{"compound": "magnesium titanium tantalum nitride (Mg4TiTa3N8)", "space_group": "R-3m, rhombohedral", "method": "r2SCAN", "density of states at the Fermi energy including spin-orbit interaction [per eV per atom]": 0.26, "cohesive energy with SOC [eV per atom]": 5.88}
{"compound": "lanthanum mercury germanide (La2HgGe2)", "space_group": "P4/mbm, tetragonal", "method": "r2SCAN", "theoretical fundamental gap including spin–orbit effects [eV]": 0.00}
{"compound": "alpha-mercurous molybdate", "space_group": "C2/c, monoclinic", "system": "600 K", "method": "r2SCAN+rVV10", "median group velocity of heat-carrying phonons along the direction of lowest thermal conductivity [km/s]": 0.91, "κ-weighted median phonon lifetime for transport along the least conductive direction [ps]": 6.2}
{"compound": "Ac4N2O2BrCl", "space_group": "Cm", "method": "r2SCAN+D3(BJ)-ATM", "mean electronic dielectric constant ε_∞": 4.577, "mean long-wavelength refractive index": 2.139}